Computed values

With r2SCAN, we obtain for rock-salt HoS a bulk modulus B of 108 GPa.
With HSE06, we obtain for LiIrSn2O6 [R3] a bulk modulus B of 154 GPa.
With r2SCAN, we obtain for Sc6Sn2C [Fm-3m] a bulk modulus B of 82 GPa.
Calculations on Hf6BP2 [P-62m] with r2SCAN yield a bulk modulus B of 161 GPa.
With r2SCAN+rVV10, we obtain for La5GeTe4 [I4/m] a bulk modulus B of 60 GPa.
With r2SCAN, we obtain for Y2TiIr4Ge3 [P-4m2] a bulk modulus B of 173 GPa.
Calculations on HfTi2Nb [P4/mmm] with r2SCAN yield a bulk modulus B of 115 GPa.
With PBEsol, we obtain for CsAuS [Cmcm] a bulk modulus B of 14 GPa.
Calculations on Tl2SiSe3 [P-1] with r2SCAN+rVV10 yield a bulk modulus B of 22 GPa.
Calculations on Mg12RhZn6 [R-3] with r2SCAN yield a bulk modulus B of 54 GPa.
Calculations on CuP15 [P-1] with r2SCAN+rVV10 yield a bulk modulus B of 30 GPa.
With r2SCAN, we obtain for Mg4Bi2N [I4/mmm] a bulk modulus B of 60 GPa.
With r2SCAN, we obtain for YbPtIn [P-62m] a bulk modulus B of 94 GPa.
Calculations on HgZn3Si4As8 [P2221] with r2SCAN yield a bulk modulus B of 75 GPa.
With r2SCAN, we obtain for TiCo2Ni [P4/mmm] a bulk modulus B of 192 GPa.
Calculations on Cu2ZnSiSSe3 [Cm] with PBEsol yield a bulk modulus B of 78 GPa.
With r2SCAN, we obtain for NaCu3Ni4O12 [Im-3] a bulk modulus B of 213 GPa.
With r2SCAN, we obtain for Hf2ZrSi2 [P4/mbm] a bulk modulus B of 144 GPa.
With r2SCAN, we obtain for YAgAl4Ge2 [R-3m] a bulk modulus B of 85 GPa.
With HSE06, we obtain for Pt2InSn [P4/mmm] a bulk modulus B of 148 GPa.
With r2SCAN, we obtain for Gd2WO6 [P2/c] a bulk modulus B of 158 GPa.
With PBEsol, we obtain for NbV5 [Cmmm] a bulk modulus B of 190 GPa.
Calculations on Sr2Ta5O9 [P4/mmm] with r2SCAN yield a bulk modulus B of 213 GPa.
Calculations on ZrNi4Al3 [R-3m] with r2SCAN yield a bulk modulus B of 156 GPa.
With r2SCAN+rVV10, we obtain for Tl2HgGeTe4 [I-42m] a bulk modulus B of 28 GPa.
With r2SCAN, we obtain for Rb4CuSi2O7 [P-1] a bulk modulus B of 38 GPa.
With r2SCAN, we obtain for Mg3In2Al [Cmmm] a bulk modulus B of 51 GPa.
Calculations on BiAl(BO3)2 [C2] with r2SCAN yield a bulk modulus B of 29 GPa.
With r2SCAN, we obtain for melilite-type Ca2ZnGe2O7 a bulk modulus B of 88 GPa.
With r2SCAN+rVV10, we obtain for Sn3Te2S [Immm] a bulk modulus B of 50 GPa.
Calculations on HfZrZn17 [R3m] with r2SCAN yield a bulk modulus B of 112 GPa.
Calculations on ZrNb2Mo [Immm] with r2SCAN yield a bulk modulus B of 160 GPa.